{"formula": "tetragonal Li2S4W", "sg": "#112", "xc": "DFT (r2SCAN)", "unit cell volume [Å³]": 428.0, "number of formula units Z": 2, "volume per atom [Å³]": 30.57}
{"formula": "monoclinic Au6Pd2Sc", "sg": "#12", "xc": "DFT (r2SCAN)", "unit cell volume (Z = 2) [Å³]": 306.9, "volume per atom [Å³]": 17.05}
{"formula": "cubic SbTi3", "sg": "#223", "xc": "PET-MAD-S 1.6 (machine-learned potential)", "unit cell volume (Z = 2) [Å³]": 140.6}
{"formula": "tetragonal barium iron arsenide", "xc": "DFT (PBE)", "remark": "doubtful", "unit cell volume (10 atoms) [Å³]": 197.7, "volume per atom [Å³]": 19.77}
{"formula": "monoclinic Au2La6N", "sg": "#14", "xc": "DFT (r2SCAN)", "unit cell volume [Å³]": 535.5, "number of atoms in the cell": 18}
{"formula": "VNbWC3", "sg": "I4mm", "xc": "DFT (PBEsol)", "unit cell volume [Å³]": 121.1, "number of formula units Z": 2}
{"formula": "Pt4CuZn3", "sg": "I4/mmm", "xc": "DFT (r2SCAN)", "unit cell volume [Å³]": 223.4, "number of atoms in the cell": 16, "volume per atom [Å³]": 13.96}
{"formula": "Y6UO12", "sg": "R-3", "xc": "DFT (PBEsol)", "unit cell volume (hexagonal axes, 57 atoms) [Å³]": 787.7}
{"formula": "NiFe", "sg": "R-3m", "xc": "DFT (PBEsol)", "unit cell volume (hexagonal axes, Z = 12) [Å³]": 261.0}
{"formula": "tetragonal MnOsSi4", "sg": "#123", "xc": "hybrid DFT (HSE06)", "unit cell volume (6 atoms) [Å³]": 81.23, "volume per atom [Å³]": 13.54}
{"formula": "orthorhombic potassium metaniobate (KNbO3)", "sg": "#38", "xc": "OFR2", "unit cell volume (10 atoms) [Å³]": 128.8, "volume per atom [Å³]": 12.88}
{"formula": "cubic cadmium monoxide (CdO)", "sg": "#225", "xc": "SevenNet-0 (machine-learned potential)", "unit cell volume [Å³]": 109.5, "number of formula units Z": 4}
{"formula": "Mn2FeCoNi8", "sg": "Fmmm", "xc": "DFT (PBEsol)", "remark": "not the ground state", "unit cell volume [Å³]": 506.1, "number of atoms in the cell": 48}
{"formula": "cubic Al5CuO8", "sg": "#216", "xc": "DFT (PBEsol)", "unit cell volume [Å³]": 517.7, "number of formula units Z": 4}
{"formula": "monoclinic InN4Zr5", "sg": "#12", "xc": "DFT (r2SCAN)", "remark": "doubtful", "unit cell volume (Z = 2) [Å³]": 296.0}
{"formula": "rutile manganous fluoride", "sg": "#136", "xc": "r2SCANh", "unit cell volume [Å³]": 77.88, "number of formula units Z": 2}
{"formula": "monoclinic LaLu3O6", "sg": "#8", "xc": "DFT (PBEsol)", "unit cell volume (Z = 2) [Å³]": 270.9, "volume per atom [Å³]": 13.54}
{"formula": "orthorhombic AuLuSe2", "sg": "#62", "xc": "r2SCAN+rVV10", "unit cell volume (Z = 4) [Å³]": 400.0}
{"formula": "tetragonal As2HNa2Ti2", "sg": "#139", "xc": "r2SCAN+rVV10", "unit cell volume (Z = 2) [Å³]": 242.8}
{"formula": "Li9NS3", "sg": "Pm-3m", "xc": "hybrid DFT (HSE06)", "unit cell volume [Å³]": 163.0, "number of formula units Z": 1, "volume per atom [Å³]": 12.54}
{"formula": "Mg5SSe4", "sg": "I4/mmm", "xc": "BLYP", "unit cell volume (20 atoms) [Å³]": 427.4, "volume per atom [Å³]": 21.37}
{"formula": "hexagonal AsNi2Te", "sg": "#187", "xc": "DFT (r2SCAN)", "unit cell volume [Å³]": 64.76, "number of formula units Z": 1}
{"formula": "cubic neodymium hexaboride (NdB6)", "sg": "#221", "xc": "DFT (PBEsol)", "unit cell volume [Å³]": 69.37, "number of atoms in the cell": 7, "volume per atom [Å³]": 9.910}
{"formula": "tetragonal Nb4Si4TaTi", "sg": "#83", "xc": "DFT (r2SCAN)", "unit cell volume (10 atoms) [Å³]": 156.5, "volume per atom [Å³]": 15.65}